DFT results

- Ge2Sb2Te3 (R-3m, No. 166): r2SCAN+rVV10 net moment 0.00 μB/formula unit
- diopside (calcium magnesium metasilicate): r²SCAN net moment 0.00 μB/formula unit
- Ra3Er2O5Cl2 (I4/mmm, No. 139): r²SCAN (remark: 4f moments left out) net moment 0.00 μB/formula unit
- RbMo3O9 (P6/mmm): r2SCAN+rVV10 net moment 0.00 μB/formula unit
- In7N5 (P3m1, No. 156): r2SCAN+rVV10 net moment 0.00 μB/formula unit
- La3Ta2N6 (I4/mmm, No. 139): r²SCAN net moment 0.00 μB/formula unit
- Ag5SiO4 (Pnnm, No. 58): HSEsol net moment 0.00 μB/formula unit
- KNdSe2 (R-3m, No. 166): PBEsol (remark: not the ground state) net moment 3.0 μB/formula unit
- TmFePd6 (P4/mmm, No. 123): r²SCAN (remark: 4f moments left out; the magnetic order is undecided) net moment 4.33 μB/formula unit
- Ge3Se5 (P-3m1, No. 164): r²SCAN net moment 0.00 μB/formula unit
- Ti4SnTe8 (F-43m, No. 216): PBEsol (remark: other calculations of this phase find no net moment) net moment 2.03 μB/formula unit
- Ba3Fe2TiO9 (P6_3mc, No. 186): HSE06 net moment 0.00 μB/formula unit